formula, symmetry, functional, result
intermetallic Sc3Ga2, #127, r²SCAN, unit cell volume (10 atoms) 205.6 Å³
Zr8Sn, I4/mmm, r²SCAN, unit-cell volume (18 atoms) 412.4 Å³; volume per atom 22.91 Å³
Li4CrPaO6, C2, r²SCAN+U, volume of the conventional unit cell 246.0 Å³; number of atoms in the cell 24
Al4BAs3Sb2, R3m, GGA-PBEsol, "unit cell volume (hexagonal axes, Z = 3) 704.0 Å³; volume per atom 23.47 Å³"
Na2KPSe4, #114, r²SCAN+rVV10, unit-cell volume (16 atoms) 410.1 Å³; volume per atom 25.63 Å³
FeGeSi30, #1, r²SCAN, unit-cell volume (32 atoms) 641.3 Å³; volume per atom 20.04 Å³
Mg2Cs2PAs, #99, LAK, volume of the unit cell 182.4 Å³; number of formula units Z 1
calcium hafnium lead oxide (Ca3Hf2PbO9), #164, TM, unit cell volume (Z = 1) 211.1 Å³
cesium lithium sulfide (CsLiS), #11, PET-MAD-S 1.6 (machine-learned potential), conventional cell volume 210.1 Å³; number of atoms in the cell 6
lithium cadmium gold sulfide (LiCd2AuS4), #65, r²SCAN, unit cell volume 318.2 Å³; number of atoms in the cell 16
ordered InP0.5Sb0.5, #156, GGA-PBE, conventional cell volume 125.1 Å³; number of atoms in the cell 4
LiZr2Sb3, P-4m2, PET-OMAD-S (machine-learned potential), cell volume V 132.5 Å³; number of atoms in the cell 6; volume per atom 22.08 Å³
MoAgNi2, I4/mmm, PET-OMat-S (machine-learned potential), unit cell volume 107.8 Å³; number of formula units Z 2
ordered SrAgP0.5Sb0.5, #187, HSE12s+SOC, conventional cell volume (6 atoms) 157.2 Å³; volume per atom 26.21 Å³
Sr3Zr2Nb2O12, R-3m, SevenNet-l3i5 (machine-learned potential), cell volume V (hexagonal axes) 830.6 Å³; number of atoms in the cell 57
Al2Ga2BAs5, #160, GGA-PBEsol, "conventional cell volume (hexagonal axes, 30 atoms) 630.0 Å³"